Simulation summary

Formula & Space group & Case & Functional & Remark & Result \\
\hline
ordered Sn$_{0.5}$Si$_{0.5}$Se$_{2}$ & I$\bar{4}$, no. 82 & - & r2SCAN & - & theoretical band gap E$_{g}$ 2.0 eV \\
ZnCoCa & Cm, no. 8 & - & r2SCAN & - & mean Bader basin volume V$_{Bader}$ of Ca 15.0 Å^3; mean Bader basin volume V$_{Bader}$ of Co 20.4 Å^3; mean Bader basin volume V$_{Bader}$ of Zn 21.0 Å^3 \\
PbCdRhIr & F$\bar{4}$3m, no. 216 & - & PBEsol & without LO-TO splitting & highest-frequency Γ mode without LO–TO splitting 164 1/cm \\
In$_{11}$Ca$_{3}$ & Immm, no. 71 & - & r2SCAN & - & 44 component of the elastic stiffness tensor in Voigt notation 9.9 GPa; 55 component of the elastic stiffness tensor in Voigt notation 14.7 GPa; 66 component of the elastic stiffness tensor in Voigt notation 7.4 GPa \\
In$_{2}$Zr$_{3}$S$_{6}$ & C2/m, no. 12 & - & PET-OMAD-S (machine-learned potential) & - & shear modulus (VRH average) 23.81 GPa; E$_{Hill}$ 60.37 GPa; isotropic Poisson ratio (VRH) 0.268; longitudinal wave speed c$_{L}$ in a polycrystal 4.021 km s⁻¹; polycrystalline transverse sound velocity 2.264 km s⁻¹; elastic-constant Debye temperature T$_{D}$ 265.2 K \\
cubic Cu$_{3}$NbSe$_{4}$ (100)/orthorhombic SrHfO$_{3}$ (101) interface & - & - & r2SCAN+rVV10 with HSE06 band edges & - & valence band offset (Cu$_{3}$NbSe$_{4}$ relative to SrHfO$_{3}$) 1.14 eV; conduction band offset (Cu$_{3}$NbSe$_{4}$ relative to SrHfO$_{3}$) -2.45 eV \\
ZnMg$_{11}$Sr & C2/m, no. 12 & - & r2SCAN & - & average Bader charge of Sr 1.25 e; average Bader charge of Zn -4.13 e \\
SnCuLa$_{3}$S$_{7}$ & P6$_{3}$, no. 173 & hole-type charge carriers & r2SCAN + spin-orbit coupling & - & absolute Seebeck coefficient S(T = 600 K) at doping level N = 1e+18 cm⁻³ 690 μV K⁻¹; absolute Seebeck coefficient S(T = 600 K) at doping level N = 1e+19 cm⁻³ 491 μV K⁻¹; absolute Seebeck coefficient S(T = 600 K) at doping level N = 1e+20 cm⁻³ 294 μV K⁻¹; absolute Seebeck coefficient S(T = 600 K) at doping level N = 1e+21 cm⁻³ 103 μV K⁻¹ \\
In$_{2}$TeS$_{2}$ & I4$_{1}$md, no. 109 & mobile electrons & HSE06 + spin-orbit coupling & - & max. power factor/τ (Seebeck magnitude ≥ 100 μV/K, T = 900 K) 9.7 ×10¹⁰ W/(m K² s) \\
ilmenite-type ZnSnO3 & R-3 & at 600 K & r2SCAN & - & κ$_{L}$,a 3.7 W m-1 K-1; b-direction phonon thermal conductivity k$_{ph}$ 3.7 W m-1 K-1; lattice thermal conductivity along the c axis 2.9 W m-1 K-1 \\
amorphous Hf71Si29 oxynitride with 43% N & - & - & r2SCAN+rVV10 & a learned potential made the glass & average Born effective charge of Hf 4.79 e; average Born effective charge of N -2.95 e; average Born effective charge of O -2.46 e; average Born effective charge of Si 3.45 e \\
Ru$_{2}$Ta & I4/mmm, no. 139 & - & Meep, on r2SCAN+rVV10 & - & wire-grid polarizer extinction ratio at 365 nm 39.9 dB; wire-grid polarizer transmittance at 365 nm 68 % \\